At the HSE06 level, Co2Na4Rb2O5 (P42/mnm, tetragonal) shows a sizes of the largest moments within atomic spheres (Co) of 2.37 μB and a sizes of the largest moments within atomic spheres (O) of 0.16 μB.
According to r2SCAN+rVV10 with HSE06 band edges, C_{Bi} in Bi4Cu3La3 (I-43d, cubic) (in the growth limit that most favours this defect) has a formation energy with Fermi level at valence band top (charge 0) of 4.34 eV and a formation energy with Fermi level at valence band top (charge -1) of 4.36 eV.
According to r²SCAN, IrY5Se4 (I4/mmm, tetragonal) has an interband ε2 (0.5 eV) of 43, an interband ε2 (0.75 eV) of 30, an interband ε2 (1 eV) of 18, an interband ε2 (1.25 eV) of 7.3, an interband ε2 (1.5 eV) of 4.5 and an interband ε2 (2 eV) of 4.8.
According to r2SCAN+rVV10, TlS3Br (P-1, triclinic) has a mean Bader basin volume (Tl) of 30.9 Å³, a mean Bader basin volume (S) of 25.4 Å³ and a mean Bader basin volume (Br) of 35.5 Å³.
At the r²SCAN level, Sr2Pt4As3 (I-4m2) shows a reflectance (450 nm) of 40 %, a reflectance (550 nm) of 42 %, a reflectance (633 nm) of 49 % and a reflectance (650 nm) of 49 %.
According to r2SCAN + spin-orbit coupling, Cu2AgSbSe4 (I-42m, tetragonal) (remark: The undoped crystal's own electrons and holes change the coefficient by 10 μV/K or more up to 10²⁰ per cm³ at 300 K, up to 10²⁰ at 600 K and up to 10²¹ at 900 K, and the second set's often at heavier doping and lower temperature too. Those values, of which some even have their sign reversed, hang on the overlap, and on giving electrons and holes the same relaxation time. r2SCAN can close a real gap) has a undoped conductivity over relaxation time (a, 300 K) of 4.0 ×10¹⁸ per Ω m s, a undoped conductivity over relaxation time (a, 600 K) of 7.9 ×10¹⁸ per Ω m s, a undoped conductivity over relaxation time (a, 900 K) of 13 ×10¹⁸ per Ω m s, a undoped conductivity over relaxation time (c, 300 K) of 3.6 ×10¹⁸ per Ω m s, a undoped conductivity over relaxation time (c, 600 K) of 7.0 ×10¹⁸ per Ω m s and a undoped conductivity over relaxation time (c, 900 K) of 11 ×10¹⁸ per Ω m s.
According to r2SCAN+rVV10, YZrBi (P4/nmm) (remark: metallic, and in good metals electrons carry most of the heat) has a bulk over shear modulus of 2.09, a longitudinal sound speed of 4.02 km/s, a transverse sound speed of 2.17 km/s, a mean sound speed of 2.42 km/s, a Debye temperature of 242 K and a minimum lattice thermal conductivity of 0.53 W/(m K).
At the r²SCAN level, Bi2Ti6As (P-62m, hexagonal) shows a mean Bader charge (Ti) of 0.93 e, a mean Bader charge (Bi) of -1.65 e and a mean Bader charge (As) of -2.27 e.